Simulation summary

Compound	Space group	Theory	Volume of the conventional unit cell (hexagonal axes, 21 atoms) [Å³]
Ba<sub>5</sub>Sr<sub>2</sub>	R-3m	SevenNet-0 (machine-learned potential)	1198